| Formula | Symmetry | Theory | Hole effective mass along the heaviest direction [m_e] | m*_DOS,h [m_e] | Hole effective density of states (Nv) at 300 K [per cm³] |
|---|---|---|---|---|---|
| AgHg2InTe4 | I-42m | HSE06 + spin-orbit coupling | 0.47 | 0.52 | 9.4e+18 |